Computed values

According to HSE06, cubic SrTiO<sub>3</sub> has a net magnetic moment of 0.00 μB/formula unit.